Compound & Symmetry & System & Functional & Result \\
\hline
Ca$_2$CmSbO$_6$ & Pc, monoclinic & Sb-121 Moessbauer spectrometry & r²SCAN & δ(Sb) relative to InSb 8.19 mm/s; e²qQ for Sb 1.25 mm/s; V$_{zz}$ at the Sb nucleus -2.85 ×10²¹ V/m²; EFG asymmetry (Sb) 0.55 \\
Bi$_2$SbAs & R3m, rhombohedral & Sb-121 Moessbauer spectrometry & r2SCAN+rVV10 & δ(Sb) relative to InSb -2.08 mm/s; e²qQ for Sb 1.42 mm/s; V$_{zz}$ at the Sb nucleus -3.25 ×10²¹ V/m²; EFG asymmetry (Sb) 0.00 \\
Tl$_2$SbBr$_5$ & C2, monoclinic & Sb-121 Moessbauer spectrometry & r2SCAN+rVV10 & δ(Sb) relative to InSb -8.15 mm/s; e²qQ for Sb -0.54 mm/s; V$_{zz}$ at the Sb nucleus 1.23 ×10²¹ V/m²; EFG asymmetry (Sb) 0.49 \\
Mg5Pt6Sb & Immm & 121Sb Mössbauer spectrum & r²SCAN & δ(Sb) relative to InSb 1.71 mm/s; e²qQ for Sb -2.60 mm/s; V$_{zz}$ at the Sb nucleus 5.94 ×10²¹ V/m²; EFG asymmetry (Sb) 0.76 \\
Sr5Sb3Br & P63/mcm & 121Sb Mössbauer spectrum & r2SCAN+rVV10 & δ(Sb) relative to InSb 1.39 mm/s; e²qQ for Sb 3.56 mm/s; V$_{zz}$ at the Sb nucleus -8.13 ×10²¹ V/m²; EFG asymmetry (Sb) 0.07 \\
LaPt$_7$Sb$_2$P$_2$ & I4/mmm, tetragonal & Sb-121 Moessbauer spectrometry & r²SCAN & δ(Sb) relative to InSb -1.51 mm/s; e²qQ for Sb 7.87 mm/s; V$_{zz}$ at the Sb nucleus -18.0 ×10²¹ V/m²; EFG asymmetry (Sb) 0.00 \\
AgGeSbO$_5$ & C2/c, monoclinic & Sb-121 Moessbauer spectrometry & r²SCAN & δ(Sb) relative to InSb 8.74 mm/s; e²qQ for Sb 3.30 mm/s; V$_{zz}$ at the Sb nucleus 7.52 ×10²¹ V/m²; EFG asymmetry (Sb) 0.98 \\
Li$_2$PuSbS$_4$ & P2/m, monoclinic & Sb-121 Moessbauer spectrometry & r²SCAN & δ(Sb) relative to InSb -9.01 mm/s; e²qQ for Sb -0.92 mm/s; V$_{zz}$ at the Sb nucleus 2.09 ×10²¹ V/m² \\
PbCo$_2$SbO$_6$ & R3, rhombohedral & Sb-121 Moessbauer spectrometry & r²SCAN & δ(Sb) relative to InSb 6.45 mm/s; e²qQ for Sb -3.36 mm/s; V$_{zz}$ at the Sb nucleus 7.66 ×10²¹ V/m²; EFG asymmetry (Sb) 0.00 \\
AlSbO$_4$ & I4$_1$md, tetragonal & Sb-121 Moessbauer spectrometry & r²SCAN & δ(Sb) relative to InSb 8.54 mm/s; e²qQ for Sb 2.60 mm/s; V$_{zz}$ at the Sb nucleus -5.92 ×10²¹ V/m²; EFG asymmetry (Sb) 0.84 \\
K8Sb2Se & Immm & 121Sb Mössbauer spectrum & r2SCAN+rVV10 & δ(Sb) relative to InSb 1.18 mm/s; e²qQ for Sb 2.68 mm/s; V$_{zz}$ at the Sb nucleus -6.11 ×10²¹ V/m²; EFG asymmetry (Sb) 0.16 \\
Sc$_4$Rh$_7$Sb$_6$ & Im$\bar{3}$m, cubic & Sb-121 Moessbauer spectrometry & r²SCAN & δ(Sb) relative to InSb 1.80 mm/s; e²qQ for Sb -2.61 mm/s; V$_{zz}$ at the Sb nucleus 5.96 ×10²¹ V/m²; EFG asymmetry (Sb) 0.00 \\
Pt$_5$SiSb & P4/mmm, tetragonal & Sb-121 Moessbauer spectrometry & r²SCAN & δ(Sb) relative to InSb 0.54 mm/s; e²qQ for Sb -3.36 mm/s; V$_{zz}$ at the Sb nucleus 7.67 ×10²¹ V/m²; EFG asymmetry (Sb) 0.00 \\
PtGeSb & P21/c & 121Sb Mössbauer spectrum & r²SCAN & δ(Sb) relative to InSb -0.18 mm/s; e²qQ for Sb -3.73 mm/s; V$_{zz}$ at the Sb nucleus 8.51 ×10²¹ V/m²; EFG asymmetry (Sb) 0.78 \\
MgHfSb & P4/nmm, tetragonal & Sb-121 Moessbauer spectrometry & r²SCAN & δ(Sb) relative to InSb 1.70 mm/s; e²qQ for Sb 3.01 mm/s; V$_{zz}$ at the Sb nucleus -6.87 ×10²¹ V/m²; EFG asymmetry (Sb) 0.00 \\
CeScSb & I4/mmm & 121Sb Mössbauer spectrum & r2SCAN+rVV10 & δ(Sb) relative to InSb 1.73 mm/s; e²qQ for Sb -0.40 mm/s; V$_{zz}$ at the Sb nucleus 0.92 ×10²¹ V/m²; EFG asymmetry (Sb) 0.00 \\